{"compound": "tetragonal Co2NbSc", "space_group": "P4/mmm", "method": "DFT (r2SCAN)", "site moments (Sc) [μB]": -0.25, "site moments (Nb) [μB]": -0.03, "site moments (Co) [μB]": 1.45}